DFT results

A (201̄) slab of OSc₄Sn [C2/c] was studied in DFT (r2SCAN), where its adsorption energy of intact H₂ (r²SCAN) equals -0.23 eV. Within DFT (r2SCAN), a (110) slab of O₆Ta₂V [P4₂/mnm] is found to have an adsorption energy of intact H₂ (r²SCAN) of -0.31 eV.